DFT results

r²SCAN run on Sr3YRhO6 (R-3c, No. 167) finished: electric field gradient Vzz at Rh = 3.08 ×10²¹ V/m², asymmetry parameter of the electric field gradient at Rh = 0.00, electric field gradient Vzz at O = 8.03 ×10²¹ V/m², asymmetry parameter of the electric field gradient at O = 0.16, unsigned quadrupole coupling constant (QCC) of O = 4.97 MHz, highest NQR transition frequency for O = 1.48 MHz
r²SCAN+rVV10 run on La4AlTe3 (P2/c, No. 13) finished: electric field gradient Vzz at Al = 0.38 ×10²¹ V/m², asymmetry parameter of the electric field gradient at Al = 0.83, unsigned quadrupole coupling constant (QCC) of Al = 1.34 MHz, highest NQR transition frequency for Al = 0.365 MHz
r²SCAN+rVV10 run on SrPb5Te6 (C2/m, No. 12) finished: electric field gradient Vzz at Sr = -0.178 ×10²¹ V/m², asymmetry parameter of the electric field gradient at Sr = 0.37, unsigned quadrupole coupling constant (QCC) of Sr = 1.31 MHz, highest NQR transition frequency for Sr = 0.217 MHz
r²SCAN run on HfZr2Ni2Pd2As4 (Pm, No. 6) finished: electric field gradient Vzz at Hf = -9.47 ×10²¹ V/m², asymmetry parameter of the electric field gradient at Hf = 0.69, unsigned quadrupole coupling constant (QCC) of Hf = 772 MHz, highest NQR transition frequency for Hf = 157 MHz
r²SCAN+rVV10 run on CsSrHoCl6 (P312, No. 149) finished: electric field gradient Vzz at Cs = -0.44 ×10²¹ V/m², asymmetry parameter of the electric field gradient at Cs = 0.00, unsigned quadrupole coupling constant (QCC) of Cs = 0.037 MHz, highest NQR transition frequency for Cs = 0.008 MHz, electric field gradient Vzz at Sr = 1.95 ×10²¹ V/m², asymmetry parameter of the electric field gradient at Sr = 0.00
r²SCAN run on NiZr2Se4 (Cm, No. 8) finished: electric field gradient Vzz at Ni = 0.54 ×10²¹ V/m², asymmetry parameter of the electric field gradient at Ni = 0.01, unsigned quadrupole coupling constant (QCC) of Ni = 2.12 MHz, highest NQR transition frequency for Ni = 1.06 MHz
r²SCAN+U run on CuMn2Ti3(PO4)6 (P1) finished: electric field gradient Vzz at Cu = 27.8 ×10²¹ V/m², asymmetry parameter of the electric field gradient at Cu = 0.14, unsigned quadrupole coupling constant (QCC) of Cu = 148 MHz, highest NQR transition frequency for Cu = 74.1 MHz
r²SCAN run on Ra3UO6 (P2_1/c, No. 14) finished: electric field gradient Vzz at U = 11.3 ×10²¹ V/m², asymmetry parameter of the electric field gradient at U = 0.81
r²SCAN run on LaRu2C2 (Fddd, No. 70) finished: electric field gradient Vzz at La = 4.11 ×10²¹ V/m², asymmetry parameter of the electric field gradient at La = 0.28, unsigned quadrupole coupling constant (QCC) of La = 20.5 MHz, highest NQR transition frequency for La = 4.35 MHz, electric field gradient Vzz at Ru = -4.63 ×10²¹ V/m², asymmetry parameter of the electric field gradient at Ru = 0.70
r²SCAN run on filled beta-Mn-type Mo3Rh2N finished: electric field gradient Vzz at Mo = 3.80 ×10²¹ V/m², asymmetry parameter of the electric field gradient at Mo = 0.86, unsigned quadrupole coupling constant (QCC) of Mo = 2.02 MHz, highest NQR transition frequency for Mo = 0.547 MHz, electric field gradient Vzz at Rh = 0.46 ×10²¹ V/m², asymmetry parameter of the electric field gradient at Rh = 0.00
r²SCAN run on MnPd7Ge2 (I4/mmm, No. 139) finished: electric field gradient Vzz at Mn = 0.00 ×10²¹ V/m²
r²SCAN run on Ag2HgSiSe2S2 (Fmm2, No. 42) finished: electric field gradient Vzz at Ag = 5.51 ×10²¹ V/m², asymmetry parameter of the electric field gradient at Ag = 0.51, electric field gradient Vzz at Si = 1.13 ×10²¹ V/m², electric field gradient Vzz at Se = -25.8 ×10²¹ V/m², asymmetry parameter of the electric field gradient at Se = 0.78
r²SCAN run on Sr3Pd2Cu4 (C2/m, No. 12) finished: electric field gradient Vzz at Pd = 5.91 ×10²¹ V/m², asymmetry parameter of the electric field gradient at Pd = 0.19, unsigned quadrupole coupling constant (QCC) of Pd = 94.4 MHz, highest NQR transition frequency for Pd = 28.1 MHz
r²SCAN run on La4FeIn (Immm, No. 71) finished: electric field gradient Vzz at Fe = -2.21 ×10²¹ V/m², asymmetry parameter of the electric field gradient at Fe = 0.86, electric field gradient Vzz at In = -3.36 ×10²¹ V/m², asymmetry parameter of the electric field gradient at In = 0.12, unsigned quadrupole coupling constant (QCC) of In = 62.7 MHz, highest NQR transition frequency for In = 10.4 MHz
r²SCAN+rVV10 run on C6H4O2NBr (P-1) finished: electric field gradient Vzz at N = -2.50 ×10²¹ V/m², asymmetry parameter of the electric field gradient at N = 0.06, unsigned quadrupole coupling constant (QCC) of N = 1.24 MHz, highest NQR transition frequency for N = 0.947 MHz, electric field gradient Vzz at Br = 74.9 ×10²¹ V/m², asymmetry parameter of the electric field gradient at Br = 0.15
r²SCAN run on MgPtAuZn (I-4m2, No. 119) finished: electric field gradient Vzz at Mg = -0.59 ×10²¹ V/m², asymmetry parameter of the electric field gradient at Mg = 0.00, unsigned quadrupole coupling constant (QCC) of Mg = 2.84 MHz, highest NQR transition frequency for Mg = 0.853 MHz, electric field gradient Vzz at Zn = -1.69 ×10²¹ V/m², asymmetry parameter of the electric field gradient at Zn = 0.00
r²SCAN run on AgCuIn2S4 (I-42m) finished: electric field gradient Vzz at Ag = 0.32 ×10²¹ V/m², asymmetry parameter of the electric field gradient at Ag = 0.00, electric field gradient Vzz at Cu = -1.87 ×10²¹ V/m², asymmetry parameter of the electric field gradient at Cu = 0.00, unsigned quadrupole coupling constant (QCC) of Cu = 9.96 MHz, highest NQR transition frequency for Cu = 4.98 MHz
r²SCAN+U run on K3Ag2NpCl9 (P-3m1, No. 164) finished: electric field gradient Vzz at Ag = 0.95 ×10²¹ V/m², asymmetry parameter of the electric field gradient at Ag = 0.06
r²SCAN run on Y2Pt4AgGe3 (P-4m2, No. 115) finished: electric field gradient Vzz at Y = 5.81 ×10²¹ V/m², asymmetry parameter of the electric field gradient at Y = 0.27, electric field gradient Vzz at Ag = -4.00 ×10²¹ V/m², asymmetry parameter of the electric field gradient at Ag = 0.00
r²SCAN run on Ca2Pd6SiP (Pmmn, No. 59) finished: electric field gradient Vzz at Ca = 0.28 ×10²¹ V/m², asymmetry parameter of the electric field gradient at Ca = 0.48, unsigned quadrupole coupling constant (QCC) of Ca = 0.272 MHz, highest NQR transition frequency for Ca = 0.057 MHz, electric field gradient Vzz at Si = -4.68 ×10²¹ V/m², asymmetry parameter of the electric field gradient at Si = 0.08
r²SCAN run on WFe5 (F-43m, No. 216) finished: electric field gradient Vzz at W = 0.00 ×10²¹ V/m²
r²SCAN+rVV10 run on CsPSeS2 (Immm, No. 71) finished: electric field gradient Vzz at Cs = 5.69 ×10²¹ V/m², asymmetry parameter of the electric field gradient at Cs = 0.71, unsigned quadrupole coupling constant (QCC) of Cs = 0.472 MHz, highest NQR transition frequency for Cs = 0.096 MHz, electric field gradient Vzz at P = -4.45 ×10²¹ V/m², asymmetry parameter of the electric field gradient at P = 0.46
r²SCAN+rVV10 run on germanium phosphide (P-3m1, No. 164) finished: electric field gradient Vzz at Ge = -1.58 ×10²¹ V/m², asymmetry parameter of the electric field gradient at Ge = 0.00, unsigned quadrupole coupling constant (QCC) of Ge = 7.47 MHz, highest NQR transition frequency for Ge = 1.25 MHz, electric field gradient Vzz at P = -5.63 ×10²¹ V/m², asymmetry parameter of the electric field gradient at P = 0.00
r²SCAN+rVV10 run on Ca2GaBi4 (I4/mmm, No. 139) finished: electric field gradient Vzz at Ca = -0.78 ×10²¹ V/m², asymmetry parameter of the electric field gradient at Ca = 0.97, unsigned quadrupole coupling constant (QCC) of Ca = 0.772 MHz, highest NQR transition frequency for Ca = 0.149 MHz, electric field gradient Vzz at Ga = 2.70 ×10²¹ V/m², asymmetry parameter of the electric field gradient at Ga = 0.00